{"formula": "Ca2AgAu2", "sg": "Immm", "xc": "r²SCAN", "CIELAB lightness L*": 84, "CIE 1976 a* coordinate": 1, "colour coordinate b*": 9, "C* (CIELAB color)": 9}
{"formula": "BaCa₂CdCl₈", "sg": "P2/m", "xc": "r2SCAN+rVV10", "E_f [eV per atom]": -2.45}